DFT results

Mg6ZnIn5 in P2/m / r²SCAN / total magnetic moment 0.00 μB/formula unit